DFT results

formula, space group, system, theory, remark, result
tetradymite-type Bi2Te2Se, R-3m, "F on Se's site, in the growth that favours it most", r2SCAN+rVV10 with HSE06 band edges, further charges may be stable, "E_f(q = +1, E_F = E_VBM) 0.43 eV; E_f(q = 0, E_F = E_VBM) 1.14 eV"
Yb2Co2SiC, Immm, -, r2SCAN meta-GGA, -, electron occupation of the 5d subshell per ytterbium atom 1.8; electron occupation of the 4f subshell per ytterbium atom 13.6; Yb 4f-band center vs. E_F (occupied states) -0.59 eV; electron occupation of the 3d subshell per cobalt atom 7.9; Co 3d-band center vs. E_F (occupied states) -2.22 eV; electron occupation of the 3p subshell per silicon atom 3.0